Computed values

Zn3In2Se6 in R3, Zn-on-In antisite defect, site 3a at 0 0 0.5, in the growth that favours it most / r2SCAN+rVV10 with HSE06 band edges / defect formation energy at mid-gap 0.28 eV
ZrCo3 in R-3m / DFT (r2SCAN) / E_form -0.2 eV per atom
FrOsCl6 in C2/c / r2SCAN+rVV10 / volume 28 Å³ per atom
MgRuGa5 in P4/mmm / DFT (r2SCAN) / ⟨V_Bader⟩(Mg) 5.6 Å^3 / ⟨V_Bader⟩(Ru) 20.5 Å^3 / ⟨V_Bader⟩(Ga) 18.4 Å^3